Simulation summary

[r2SCAN] monoclinic InZnF5 (C2/c): average volume per atom = 13.5 Å³/atom
[r2SCAN+rVV10] Li2GeSe3 (Cmc21): average volume per atom = 23.2 Å³/atom
[r2SCAN] tetragonal AlTi2YC (P4/mmm): average volume per atom = 17.2 Å³/atom
[r2SCAN] tetragonal InNa2BS4 (I-4): average volume per atom = 21.5 Å³/atom
[OFR2] hexagonal hafnium monoxide (P-62m): average volume per atom = 12.2 Å³/atom
[PBEsol] tetragonal MnKTe2 (I-4m2): average volume per atom = 31.4 Å³/atom
[optPBE-vdW] LuNiGa (P-6m2): average volume per atom = 17.9 Å³/atom
[r2SCAN+U] Sr2TiMoO6 (Pmmm): average volume per atom = 12.4 Å³/atom